Formula & Symmetry & Case & Functional & Result \\
\hline
BaCaAs$_2$ & #187 & electrons as charge carriers & HSE06 + SOC & Seebeck coefficient α for a doping density of 1e+18/cm³ at 300 K -364 uV/K; Seebeck coefficient α for a doping density of 1e+19/cm³ at 300 K -179 uV/K; Seebeck coefficient α for a doping density of 1e+20/cm³ at 300 K -57 uV/K \\
Ba$_3$CdSi$_2$O$_8$ & #164 & - & r2SCAN & energy above the hull (EAH) 7 meV atom⁻¹; E$_{coh}$ 5.77 eV/atom; density 5.59 g/cm3 \\
Bi$_{6}$CeO$_{12}$ & P1 & ($\bar{3}$21) surface & r2SCAN & γ$_{surf}$ 0.47 J m-2 \\
Ba2Pd & I41/amd & (100) surface & r2SCAN & electron work function 2.32 eV \\
LaY5S6 & C2/m & - & r2SCAN & reflectance at 450 nm 37 %; reflectance at 550 nm 66 %; reflectance at 633 nm 81 %; reflectance at 650 nm 83 % \\
InAlSe2 & I4/mcm & - & HSE06 + SOC & S (undoped, 300 K) 2 uV/K; S (undoped, 600 K) 0 uV/K; S (undoped, 900 K) -2 uV/K \\
CdIn$_2$SnP$_4$ & #82 & temperature: 300 & r²SCAN+rVV10 & phonon thermal conductivity κ$_{ph}$ in the direction where it is highest, from the Boltzmann equation with r2SCAN at 300 K 25.33 W/m-K; lattice contribution to the thermal conductivity at 300 K (directional average, single isotope per element, r2SCAN + BTE) 25.82 W/m-K; fractional four-phonon contribution to the inverse lifetime of heat-carrying phonons at 300 K from Boltzmann transport theory at the r2SCAN level 20.8 %; thermal-conductivity-weighted median phonon mean free path at 300 K from r2SCAN BTE calculations 394.5 nm; lattice thermal conductivity κ$_a$ at 300 K from r2SCAN BTE calculations 25.33 W/m-K; r2SCAN lattice thermal conductivity κ$_L$ in the b direction at 300 K from the phonon Boltzmann equation 25.33 W/m-K \\
Sr$_5$Se$_4$Te & #71 & +2.4% uniaxial strain along [001] & r²SCAN0 & calculated band gap 3.64 eV \\